Simulation summary

W₅FeB₁₈ (space group P3m1), isolated Fe solute atom by r²SCAN → dissolution energy of the dopant 1.24 eV, enthalpy of solution of the dopant at saturation 1.77 eV, volume change per dopant atom -1.3 Å³